Calculations on a (110) slab of Zn₃V₂O₈ (zinc vanadium oxide) (P4₃32, no. 212) with r2SCAN yield a surface energy of 0.83 J/m².

With r2SCAN, we obtain for Na₆CdO₄ (sodium cadmium oxide) (P4₂/nmc, no. 137) (300 K) a median mean free path Λ of thermal energy carriers of 37 nm, a median vg of heat-carrying phonons of 2.9 km s⁻¹ and a τ_median of heat-conducting phonons of 11 ps.

With r2SCAN+rVV10, we obtain for the PuSbTe(101) surface (P4/nmm, no. 129) (outermost layer Te, subsurface Sb) an outward shift δz of outer Te atoms with respect to mid-slab of 0.08 Å.

Calculations on TlSrVO₄ (thallium strontium vanadium oxide) (P2₁2₁2₁, no. 19) with r2SCAN yield an effective electron mass in the a direction of 2.9 m_0, an electron mass parallel to the b-axis of 3.9 m_0 and an effective electron mass in the c direction of 6.2 m_0.

Calculations on β-LiAl (Fd3̄m, no. 227) with r2SCAN+rVV10 yield a V/N of 15.9 Å³/atom.

With r2SCAN, we obtain for Na₄Al₃Si₃O₁₂Cl (P4̄3n, no. 218) (600 K) a κ_lat of 2.7 W/mK, a lattice thermal conductivity κl in the absence of isotopic disorder of 2.7 W/mK, a lattice thermal conductivity at a grain size of 100 nm of 2.1 W/mK, a phonon thermal diffusivity of 1.1 mm²/s, a volumetric heat capacity at constant volume of 2.41 MJ/(m³ K) and a heat-capacity-weighted mean anharmonic linewidth relative to frequency (%) of 5.2.

Calculations on HfCuSn intermetallic (P6₃mc, no. 186) ([11̄00] axis strained uniaxially by +1%) with r2SCAN yield a softest optical mode frequency at q = 0 (negative if unstable) of 92.99 cm-1.

Calculations on NbBSe (R3̄m, no. 166) with RPA@r2SCAN yield an enthalpy of formation of -0.90 eV/atom.

Calculations on single-layer zirconium diselenide supported on tantalum diselenide with r2SCAN+rVV10 yield an unrelaxed work of separation W_sep of 0.266 J/m², an out-of-plane spacing between the 2D layer and the electrode of 3.37 Å, a WF of the contact of 5.61 eV and a vacuum-level shift ΔE_vac upon sheet adsorption of -0.0291 eV.

With r2SCAN, we obtain for YCo₂GeN (Cmcm, no. 63) a ρλ product along the least favorable axis of 45.2 ×10⁻¹⁶ Ω m².

With AM05+SOC, we obtain for NbRuCoGa intermetallic (F4̄3m, no. 216) a D(E) averaged from about 0.2 eV below to about 0.2 eV above EF of 0.627 states/eV per atom, a maximum local spin moment of 0.823 μ_B and a magnitude of the largest atomic orbital magnetic moment of 0.026 μ_B.

With OFR2, we obtain for Rh3In4 (R-3m) (remark: doubtful: it includes the strain energy of another functional's geometry) an enthalpy of formation of -0.43 eV/atom.

With PBEsol, we obtain for Cs3Rb3Cl2Br4 (C2) an average high-frequency dielectric constant of 2.579 and a directionally averaged long-wavelength refractive index of 1.606.

Calculations on TiCr₆Ge₆ (titanium chromium germanide) (P6/mmm, no. 191) with PET-OMat-S (machine-learned potential) (remark: without LO-TO splitting) yield a maximum zone-center phonon frequency (no LO-TO splitting) of 343 cm-1.

With PBEsol+DMFT, we obtain for Mn2PtPdNi2 (P4/mmm) a maximum long-time d-shell magnetic moment in the paramagnetic phase of 3.787 μ_B and a maximum instantaneous local moment of a d shell of 3.898 μ_B.

Calculations on Cd3HgZn2Te6 (Cm) with Stillinger-Weber (force field) yield a softest optical mode frequency at q = 0 (negative if unstable) of 44.02 cm-1.

Calculations on YbAl2Cl8 (I41/acd) with r2SCAN+rVV10 shifted to the HSE06 gap yield a photon energy hν at the 1 per micron onset of direct absorption of 4.62 eV, a calculated onset–gap separation (E_onset − E_gap) of 0.76 eV, a photon energy hν at the 10 per micron onset of direct absorption of 4.92 eV, a 589 nm absorption coefficient due to k-conserving transitions of 0.00 per μm and a maximum theoretical PV efficiency for a 0.5-micrometer-thick absorber (direct absorption only) of 0.0 %.

With r2SCAN, we obtain for LaAuAl4Ge2 (R-3m) a reflectance trough wavelength of 400 nm and a reflectivity at the dip of 45 %.

With r2SCAN+SOC, we obtain for electrons in La4As2O4S5 (P1) a maximum PF/τ at room temperature of 11 ×10¹⁰ W/(m K² s), a maximum PF/τ at 600 K of 16 ×10¹⁰ W/(m K² s) and a maximum PF/τ at 900 K of 18 ×10¹⁰ W/(m K² s).

With PBEsol+DMFT, we obtain for WMoSi₂C₄ (P3m1, no. 156) ([0001] axis strained uniaxially by -1%) a maximum long-time d-shell magnetic moment in the paramagnetic phase of 0.161 μ_B, a maximum instantaneous local moment of a d shell of 1.728 μ_B and a m*/m_band of 1.080.

Calculations on MgAg₆Al intermetallic (P6̄m2, no. 187) with r2SCAN yield a compression modulus of 100 GPa.

Calculations on Hf₄InN (hafnium indium nitride) (P2/m, no. 10) with r2SCAN yield an electron occupation of the 2p subshell per nitrogen atom of 4.1 and a centre of gravity of the occupied N 2p states with respect to the Fermi energy of -5.32 eV.

Calculations on the bismuth telluroiodide/BiClTe vdW heterojunction with r2SCAN+rVV10 yield an Eb of 10.6 meV/Å², a d_interlayer of 3.72 Å and an interfacial dipole of -0.00185 eV.

With HSE06, we obtain for a (112̄0) slab of LuLaO₂ (lutetium lanthanum oxide) (R3̄m, no. 166) (6.7 Å slab) a work function φ of 2.80 eV.